First-principles data

Cu6Zn6Sn (space group #71) | r²SCAN | colour parameter L*: 90 | a* value: 1 | colour coordinate b*: 3 | C* (CIELAB color): 3
Zr2BBr2 (space group #166) | r²SCAN+rVV10 | colour parameter L*: 56 | a* value: 15 | colour coordinate b*: 7 | C* (CIELAB color): 16
Zr4NiPd (space group #65) | r²SCAN | colour parameter L*: 81 | a* value: 2 | colour coordinate b*: 3 | C* (CIELAB color): 4
SrCo4Si6 (space group #121) | r²SCAN | colour parameter L*: 75 | a* value: -1 | colour coordinate b*: -2 | C* (CIELAB color): 2
CaNiIrP2 (space group I-4m2) | r²SCAN | colour parameter L*: 75 | a* value: -3 | colour coordinate b*: 8 | C* (CIELAB color): 8
Ba3ZnGa2 (space group Cmmm) | r²SCAN | colour parameter L*: 85 | a* value: 0.00 | colour coordinate b*: 2 | C* (CIELAB color): 2
CaLa4Sb5 (space group #71) | r²SCAN+rVV10 | colour parameter L*: 62 | a* value: 3 | colour coordinate b*: -6 | C* (CIELAB color): 7
Ba2Ag3InGe4 (space group #115) | r²SCAN | colour parameter L*: 74 | a* value: 1 | colour coordinate b*: -2 | C* (CIELAB color): 2
Y6SbS5 (space group C2/m) | r²SCAN | colour parameter L*: 65 | a* value: 26 | colour coordinate b*: 30 | C* (CIELAB color): 40
Ni3GaAl2 (space group P4/mmm) | r²SCAN | colour parameter L*: 67 | a* value: -3 | colour coordinate b*: -11 | C* (CIELAB color): 11
PaPtCu (space group #194) | r²SCAN | colour parameter L*: 76 | a* value: 5 | colour coordinate b*: -2 | C* (CIELAB color): 5
Y3Mg2C (space group Cmmm) | r²SCAN | colour parameter L*: 76 | a* value: 2 | colour coordinate b*: 9 | C* (CIELAB color): 10
BaRh4Bi12 (space group Im-3) | r²SCAN+rVV10 | colour parameter L*: 82 | a* value: -1 | colour coordinate b*: 2 | C* (CIELAB color): 2
MgAg4Al2 (space group #166) | r²SCAN | colour parameter L*: 86 | a* value: 1 | colour coordinate b*: -1 | C* (CIELAB color): 1
MgZn3Al2 (space group C2/c) | r²SCAN | colour parameter L*: 92 | a* value: 1 | colour coordinate b*: -4 | C* (CIELAB color): 4
Sc5CoAu2 (space group #55) | r²SCAN | colour parameter L*: 76 | a* value: 1 | colour coordinate b*: 4 | C* (CIELAB color): 4
Mg4InBi (space group P4/mmm) | r²SCAN | colour parameter L*: 80 | a* value: -2 | colour coordinate b*: -4 | C* (CIELAB color): 4
Ca2Au6Si3 (space group P-62m) | r²SCAN | colour parameter L*: 81 | a* value: 0.00 | colour coordinate b*: 8 | C* (CIELAB color): 8
Ca2Pt9Ga6 (space group #191) | r²SCAN | colour parameter L*: 85 | a* value: 0.00 | colour coordinate b*: 4 | C* (CIELAB color): 4